{"formula": "Mg3ZnO4", "sg": "R-3m", "xc": "PET-MAD-S 1.6+D3(BJ) (machine-learned potential)", "unit cell volume (hexagonal axes) [Å³]": 222.5, "number of atoms in the cell": 24}
{"formula": "SrNi₂Si₂", "sg": "I4/mmm", "xc": "HSE12s", "unit cell volume [Å³]": 169.2, "number of atoms in the cell": 10}
{"formula": "Sr3Y2MoO9", "sg": "P-3m1", "xc": "PET-OMat-S (machine-learned potential)", "unit cell volume [Å³]": 228.0, "number of atoms in the cell": 15}
{"formula": "Mo₂S₃Se", "sg": "Cm", "xc": "vdW-DF-cx", "unit cell volume [Å³]": 218.7, "number of atoms in the cell": 12, "volume per atom [Å³]": 18.22}